At the r2SCAN level, FeCo$_2$Ni$_9$ (P4/mmm) shows a resistivity–mean free path product along the worst axis of 8.55 ×10⁻¹⁶ Ω m² and a spin polarization P of the electric current of 63 %.
At the r2SCAN level, V$_4$MoMn$_3$ (P4/mmm) shows a resistivity–mean free path product along the worst axis of 334 ×10⁻¹⁶ Ω m².
According to r2SCAN, CGaSc2V (P4/mmm) has a resistivity–mean free path product along the worst axis of 36.1 ×10⁻¹⁶ Ω m² and a spin polarization P of the electric current of 50 %.
At the r2SCAN level, Sc$_2$Rh$_5$GeSi$_2$ (P4/mbm) shows a resistivity–mean free path product along the worst axis of 42.9 ×10⁻¹⁶ Ω m².
At the r²SCAN+rVV10 level, CaSnBi (Cmcm) shows a resistivity–mean free path product along the worst axis of 16.3 ×10⁻¹⁶ Ω m².
According to r2SCAN, V$_2$Pd$_8$Sb (C2/m) has a resistivity–mean free path product along the worst axis of 27.9 ×10⁻¹⁶ Ω m².
At the r²SCAN+rVV10 level, Sr$_2$Ag$_3$AuSb$_4$ (P$\bar{4}$m2) shows a resistivity–mean free path product along the worst axis of 123 ×10⁻¹⁶ Ω m².
At the r2SCAN level, Hf3Mn3Ge2Si (P-62m) shows a resistivity–mean free path product along the worst axis of 58.1 ×10⁻¹⁶ Ω m² and a spin polarization P of the electric current of 27 %.
According to r²SCAN+rVV10, BaGeP (Pmma) has a resistivity–mean free path product along the worst axis of 45.4 ×10⁻¹⁶ Ω m².
At the r2SCAN level, Ca2Ga3Ge (Pmm2) shows a resistivity–mean free path product along the worst axis of 31.3 ×10⁻¹⁶ Ω m².
According to r2SCAN, Pd8CuP2 (C2/m) has a resistivity–mean free path product along the worst axis of 17.5 ×10⁻¹⁶ Ω m².
At the r2SCAN level, Hf$_2$Co$_3$Zn (R$\bar{3}$m) shows a resistivity–mean free path product along the worst axis of 14.2 ×10⁻¹⁶ Ω m² and a spin polarization P of the electric current of 42 %.
At the r2SCAN level, ZnAl$_{14}$Si (Amm2) shows a resistivity–mean free path product along the worst axis of 7.97 ×10⁻¹⁶ Ω m².
At the r2SCAN level, Cu$_2$Au$_6$In (C2/m) shows a resistivity–mean free path product along the worst axis of 12.7 ×10⁻¹⁶ Ω m².
At the r2SCAN level, SrHfCu4Al2 (P-6m2) shows a resistivity–mean free path product along the worst axis of 58.6 ×10⁻¹⁶ Ω m² and a spin polarization P of the electric current of -10 %.
At the r2SCAN level, Nb$_3$PtN (Cmcm) shows a resistivity–mean free path product along the worst axis of 20.2 ×10⁻¹⁶ Ω m².